Simulation summary

Calculations on AlNaSiC2 in P3m1, No. 156 with DFT-HSE06 yield a volume of the conventional unit cell of 60.90 Å³ and a number of atoms in the cell of 5.